compound	symmetry	method	RI at 589 nm (along a)	n_b(589 nm)	refractive index n_c at 589 nm
BiAu2Rb4Sb	No. 38	r2SCAN+rVV10 shifted to the HSE06 gap	3.94	3.03	4.21